First-principles data

r2SCAN+U predicts that triclinic Ba2Ag2CuMgF14 (space group P-1) has an average Bader volume per Ag atom of 12.3 Å3, an average Bader volume per Ba atom of 23.0 Å3, an average Bader volume per Cu atom of 8.9 Å3, an average Bader volume per Mg atom of 5.1 Å3 and an average Bader volume per F atom of 13.5 Å3. r2SCAN meta-GGA gives orthorhombic Y2GaSi3 (space group Imm2) an average Bader volume per Y atom of 16.1 Å3, an average Bader volume per Ga atom of 20.7 Å3 and an average Bader volume per Si atom of 21.4 Å3. r2SCAN meta-GGA predicts that rhombohedral YAgAl4Ge2 (space group R-3m) has an average Bader volume per Y atom of 16.7 Å3, an average Bader volume per Ag atom of 34.6 Å3, an average Bader volume per Al atom of 9.5 Å3 and an average Bader volume per Ge atom of 34.8 Å3. r2SCAN meta-GGA gives monoclinic Ni8RhPt2 (space group C2/m) an average Bader volume per Ni atom of 10.4 Å3, an average Bader volume per Rh atom of 14.6 Å3 and an average Bader volume per Pt atom of 16.3 Å3.